monoclinic Tl<sub>3</sub>AsSe<sub>2</sub>S (space group Cm) by DFT (PBEsol) → mean electron mass 0.29 m_e
tetragonal Na<sub>2</sub>MoOBr<sub>5</sub> (space group I4mm) by DFT (r2SCAN) (remark: not the ground state; doubtful: it relaxed to a cell whose proportions differ from the given one's by over 8%) → mean electron mass 1.66 m_e
orthorhombic KLuZnS<sub>3</sub> (space group Cmcm) by DFT (r2SCAN) → mean electron mass 0.61 m_e
tetragonal CsCaI<sub>2</sub>Cl (space group P4/mmm) by r2SCAN+rVV10 → mean electron mass 0.58 m_e